Formula & Space group & System & Theory & Remark & Result \\
\hline
zinc-blende ZnSe & F$\bar{4}$3m & substitutional La on the Zn site ($\mathrm{La_{Zn}}$) & r2SCAN with HSE06 band edges & - & (+/0) donor level above the valence band 2.40 eV; (+/0) donor level below the conduction band 0.02 eV \\
LiZrPtAl & F$\bar{4}$3m & - & r²SCAN & - & E above hull 0.0 meV per atom; cohesive energy (E$_{coh}$) 5.10 eV/atom; calculated density 8.38 g/cc; ΔE$_{f}$ with SOC -0.965 eV/atom \\
In$_{5}$PAs$_{2}$Sb$_{2}$ & Imm2 & - & PET-OMat-S (machine-learned potential) & without LO-TO splitting & highest Γ-point phonon frequency 288 cm⁻¹ \\
BaCaSr$_{4}$In$_{2}$O$_{2}$ & I4/mmm & sheared by +3.38% between the [001] and [100] axes & vdW-DF3-opt1 & - & density of states within about 0.2 eV of the Fermi energy 0.798 states/eV per atom; E$_{strain}$ 3.275 meV per atom; shear stress 1.139 GPa \\
LiScP$_{2}$O$_{7}$ (lithium scandium pyrophosphate) & P2$_{1}$ & - & r²SCAN & - & conduction-band effective mass along b 4.7 mₑ; effective mass of electrons in the [101] direction 5.6 mₑ; effective mass m$_{n}$* for electrons 20° away from [10$\bar{1}$] 7.2 mₑ \\
Ba$_{2}$La$_{4}$CuPtO$_{10}$ & Cmmm & - & r2SCAN+U & - & enthalpy of formation -2.97 eV/atom \\
Ba2TaN3 & C2/c & neutral N vacancy, N-rich & r²SCAN & - & energy of formation 3.74 eV \\
interface between Co (0001) and LaInO$_{3}$ (010) (orthorhombic perovskite type) & - & - & r2SCAN+rVV10 & the interface didn't stay intact & separation between the metal and substrate slabs 1.45 Å \\
LuScO3 & P63cm & - & r²SCAN & - & electron effective mass 0.98 mₑ \\
SnHPO$_{4}$ (tin(II) hydrogen phosphate) & P2$_{1}$/c & substitutional C on the O site ($\mathrm{C_{O}}$), Wyckoff position 4e at (0.49, 0.08, 0.77) & r2SCAN+rVV10 with HSE06 band edges & further charges may be stable & no. of unpaired e⁻ (charge +2) 0.00; no. of unpaired e⁻ (charge +1) 1; no. of unpaired e⁻ (charge 0) 0.00; no. of unpaired e⁻ (charge -1) 1; no. of unpaired e⁻ (charge -2) 0.00 \\
tetragonal SrHCl (001)/tetragonal Ca$_{2}$ZnN$_{2}$ (001) junction & - & - & r2SCAN+rVV10 with HSE06 band edges & - & valence band offset E$_{v}$(SrHCl) − E$_{v}$(Ca$_{2}$ZnN$_{2}$) -4.33 eV; conduction band offset E$_{c}$(SrHCl) − E$_{c}$(Ca$_{2}$ZnN$_{2}$) -0.890 eV \\
LiRhS2 & P-3m1 & - & r2SCANh & - & net magnetic moment μ 0.00 μB/atom \\